Formula; Symmetry; System; Functional; Remark; Result
Ga1 Ni5 P1; P4/mmm; +1% biaxial strain in the (100) plane; PBEsol+DMFT; -; electronic specific-heat coefficient γ 3.444 mJ/(mol K²)
La2PdAg2; Amm2; -; r2SCAN; -; "energy above the convex hull 53 meV/atom; cohesive energy Ec 4.00 eV per atom; electronic DOS g(EF) 0.60 per eV per atom; Sommerfeld constant without mass enhancement 7.05 mJ/(mol K²); volumetric mass density 7.88 g/cm3"
Al1 Rh1 Ru1 Zr1; F-43m; -; r2SCAN; -; "energy above the convex hull 0.0 meV/atom; cohesive energy Ec 6.22 eV per atom; electronic DOS g(EF) 0.05 per eV per atom; Sommerfeld constant without mass enhancement 0.44 mJ/(mol K²); volumetric mass density 8.69 g/cm3"
Fe9 S6 Se2; I4/mmm; -; PBEsol+DMFT; -; electronic specific-heat coefficient γ 167.69 mJ/(mol K²)
Ba1 In1 Pt2 Zn1; I-4m2; -; r2SCAN; -; "energy above the convex hull 58 meV/atom; cohesive energy Ec 4.19 eV per atom; electronic DOS g(EF) 0.46 per eV per atom; Sommerfeld constant without mass enhancement 5.40 mJ/(mol K²); volumetric mass density 10.38 g/cm3; formation enthalpy with spin-orbit coupling -0.699 eV per atom"
Al1 Au1 Sr1; P63/mmc; -; r2SCAN; -; "energy above the convex hull 61 meV/atom; cohesive energy Ec 3.56 eV per atom; electronic DOS g(EF) 0.64 per eV per atom; Sommerfeld constant without mass enhancement 4.53 mJ/(mol K²); volumetric mass density 6.62 g/cm3; formation enthalpy with spin-orbit coupling -0.644 eV per atom"
Ge1 Ni2 Ru2 Si3 Sr2; C2; -; PBEsol+DMFT; -; electronic specific-heat coefficient γ 9.64 mJ/(mol K²)
Nd3Ni2Sn7; Cmmm; -; r2SCAN; 4f levels left out; "energy above the convex hull 21 meV/atom; electronic DOS g(EF) 0.29 per eV per atom; Sommerfeld constant without mass enhancement 8.3 mJ/(mol K²); volumetric mass density 7.96 g/cm3; formation enthalpy with spin-orbit coupling -0.603 eV per atom"